compound & symmetry & theory & result \\
\hline
Zr3Hf5Si8 & Pm & DFT (PBEsol) & unit cell volume (16 atoms) 270.6 Å³ \\
ScGaSi & Cmcm & DFT (r2SCAN) & unit cell volume (12 atoms) 209.8 Å³; volume per atom 17.48 Å³ \\
K₂TiSe₃ & Cmc2₁ & DFT (PBE) & unit cell volume 747.6 Å³; number of formula units Z 4 \\
RbCaSbCl₆ & P312 & DFT (PBEsol) & unit cell volume 299.8 Å³; number of formula units Z 1; volume per atom 33.31 Å³ \\
ThPt₂Ge₂ & I4/mmm & DFT (r2SCAN) & unit cell volume (Z = 2) 192.1 Å³ \\
α-CdSO4 & Pmn21 & PET-OMat (a learned potential that was trained on PBE), at its own relaxed structure and not DFT's & unit cell volume 156.7 Å³; number of atoms in the cell 12 \\
B2 FeRh & Pm-3m & DFT (PBE) & unit cell volume 27.15 Å³; number of atoms in the cell 2 \\
Ba₂BeP₂ & Ibam & r²SCAN+rVV10 & unit cell volume 528.8 Å³; number of atoms in the cell 20 \\
Mg₂SiAl₂ & P2/m & MS0 & unit cell volume (5 atoms) 90.09 Å³; volume per atom 18.02 Å³ \\
YGa₂ & P6/mmm & revTPSS & unit cell volume (3 atoms) 60.77 Å³ \\
Mg₂Co₂Si & P4/mbm & DFT (PBEsol) & unit cell volume 139.2 Å³; number of atoms in the cell 10 \\
anglesite (lead(II) sulfate) & - & BLYP & unit cell volume (Z = 4) 359.5 Å³ \\
MgAgP & P4/nmm & hybrid DFT (HSE06) & unit cell volume (6 atoms) 106.2 Å³; volume per atom 17.70 Å³ \\
WB₂ (tungsten diboride) & R3̄m & DFT (r2SCAN) & unit cell volume (hexagonal axes, 9 atoms) 85.83 Å³ \\
ScHf₇N₁₀ & P1 & DFT (r2SCAN) & unit cell volume (Z = 1) 229.3 Å³ \\
FeSi₂ (iron disilicide) & C2/m & MACE-MPA-0 (machine-learned potential) & unit cell volume (12 atoms) 143.5 Å³ \\